crystal & symmetry & system & theory & remark & θD^el [K] & expt. \\
\hline
Cs2MnCl4 & I4/mmm & - & HISS & not the ground state & 170.9 & - \\
Li2MgZrS4 & P2/m & - & r²SCAN & - & 447.9 & - \\
ZnSc2GeN4 & No. 121 & - & PBEsol & - & 464.8 & - \\
Ta3Nb3W4Mo4 & Amm2 & Amm2 order with 67% unlike pairs & PET-OMat-S (machine-learned potential) & - & 310.1 & - \\
B2NP & No. 31 & - & PET-OMat-S (machine-learned potential) & - & 1237 & - \\
WMoRu4Ir2 & No. 38 & - & PBEsol & - & 502.3 & - \\
Ag2AuSn4 & No. 12 & - & PBEsol & - & 158.6 & - \\
lead molybdenum oxide & No. 141 & - & PBEsol & - & 225.9 & PbMoO4 (I41/a): Debye temperature = 190 K (from elastic constants) \\
Ca2MoO5 & No. 5 & - & HSEsol & - & 409.0 & - \\
Na2NbVS4 & No. 187 & - & PBEsol & - & 474.6 & - \\
SrNi2In2 & No. 12 & - & HSE06 & - & 238.7 & - \\
HfRh & No. 123 & in the TiRh lattice & HSE06 & - & 300.3 & unstrained HfRh (phase not stated): Debye temperature = 270 K (calorimetric, annealed 3 h at 1600 °C, low-temperature specific heat) \\
MgWMn2B4 & No. 47 & in the MgCrMn2B4 lattice & PBEsol & - & 724.3 & - \\
Hg3Zn2S5 & I-4m2 & - & PBEsol & - & 214.3 & - \\
Rh5Pt & No. 65 & - & r²SCAN & - & 451.1 & - \\
Ta2GaC & No. 166 & - & HSE06 & - & 301.8 & - \\
VCr2InB4 & No. 47 & - & r²SCAN & - & 646.2 & - \\
Nb2MoCu & No. 123 & - & r²SCAN & - & 360.4 & - \\
YAgAs & No. 187 & - & PBEsol & - & 282.4 & - \\
Ge3Si2C & No. 8 & - & PET-OMAD-S (machine-learned potential) & - & 459.1 & - \\